Simulation summary

Calculations on tetragonal CaP4Ru4Sr3 (I4mm, #107) with r2SCAN+SOC (remark: doubtful: it includes the strain energy of another functional's geometry) yield a ΔE_mix vs. P4/nmm SrRuP and P4/nmm CaRuP of -0.319 meV/atom.